We ran DFT (r2SCAN) on MoAl3 in C2/m and found that its formation energy is -0.35 eV/atom. We ran AM05 on BaAgSn<sub>3</sub> in I4mm and found that its formation energy is -0.46 eV/atom.